In2Ga6As2Bi3Sb3 (space group C2) / BLYP (remark: doubtful: it includes the strain energy of another functional's geometry) / ΔH_mix relative to InGa3AsSb3 (Pmm2) and InGa3AsBi3 (Pmm2): 4.127 meV/atom
K3PuSb2Te6 (space group C2/m) / r2SCAN+rVV10 / energy above the convex hull: 4 meV/atom / E_coh: 3.15 eV per atom / density: 5.32 g/cc